Crystal, Space group, System, Theory, Remark, Result
Pb3Sn3SeS5, Cm, "+1.5% biaxial strain in the (100) plane, other dimensions held", GGA-PBEsol, -, lowest optical phonon at the zone centre (negative if imaginary) 42.51 cm⁻¹
K3FeO3, No. 12, -, r²SCAN, -, formation energy -1.62 eV/atom
ScGaAl2N4, Cmmm, "+1.5% uniaxial strain along [100], other dimensions held", HSE, -, calculated band gap 3.40 eV
CsSn2F5, No. 139, at the lattice parameters of CsPb2F5, GGA-PBEsol, without LO-TO splitting, highest zone-center phonon frequency 305 cm-1
Co2CuAl, No. 123, -, GGA-PBEsol, -, density of states within about 0.2 eV of the Fermi level 1.153 states/eV per atom; mean Fermi velocity 2.056 10⁵ m/s; spin polarisation near the Fermi level -70.98 %; largest spin moment on one atom 0.976 μB
RbCrTe2, No. 15, -, r²SCAN, doubtful, mean electron effective mass 1.24 m_e
LaCu2Al2, No. 139, -, r²SCAN, -, nearest neighbours (Cu–Al) 2.47 Å; nearest neighbours (La–Cu) 3.29 Å
NiAsS, Pca21, -, r²SCAN, -, density of states within about 0.4 eV of the Fermi level 0.537 states/eV per atom
Ca4Cu, No. 12, -, r²SCAN, -, volume 34.8 Å³/atom
AgGaSiSe4, No. 82, substitutional N on the Se site, r2SCAN+rVV10 with HSE06 band edges, -, unpaired electrons (charge 0) 1; unpaired electrons (charge -1) 0.00
Ta2Co3Zn2, No. 166, -, r²SCAN, -, field gradient Vzz (Ta) 30.1 ×10²¹ V/m²; field gradient's asymmetry (Ta) 0.00; quadrupole coupling size (Ta) 2310 MHz; highest NQR line (Ta) 495 MHz; field gradient Vzz (Zn) -3.16 ×10²¹ V/m²; field gradient's asymmetry (Zn) 0.00
Y8Ni2Pd, No. 12, -, r²SCAN, -, site moments (Pd) 0.04 μB